Calculated properties

Compound; Symmetry; Functional; Remark; Result
Er2Pt; Pnma; r2SCAN; -; "volume of the conventional unit cell (Z = 4) 287.3 Å³; volume per atom 23.94 Å³"
WMo3C4; Imm2; PET-MAD-S 1.6 (machine-learned potential); -; "unit cell volume 167.1 Å³; number of formula units Z 2"
NbCr2Ga; Ama2; PBEsol; -; "cell volume 214.7 Å³; number of atoms in the cell 16"
Zn8S7Te; P3m1; MACE-MPA-0 (machine-learned potential); -; "unit-cell volume 339.3 Å³; number of formula units Z 1"
BaPtS6; P-1; HSE06; -; "unit cell volume 242.0 Å³; number of atoms in the cell 8"
ZrTi2Ru3; P4/mmm; PET-MAD-S 1.6 (machine-learned potential); -; "unit cell volume (Z = 1) 93.33 Å³; volume per atom 15.55 Å³"
Mn2FeSn3; Cmmm; HSE06; doubtful; "volume of the conventional unit cell (12 atoms) 253.8 Å³; volume per atom 21.15 Å³"
Mg4Co3IrSn4; I-42m; PBEsol; -; "unit cell volume 436.5 Å³; number of formula units Z 2"
BaCu4S3; Pnma; r2SCAN; -; "volume of the unit cell 584.3 Å³; number of formula units Z 4; volume per atom 18.26 Å³"
monoclinic InGaO3; -; PBE; -; "unit cell volume 256.8 Å³; number of formula units Z 4; volume per atom 12.84 Å³"
Fe2SbO5; I4_1/amd; PBEsol; -; "cell volume 428.0 Å³; number of formula units Z 4; volume per atom 13.38 Å³"
PtInAl; F-43m; PBE; -; "unit-cell volume 242.1 Å³; number of formula units Z 4"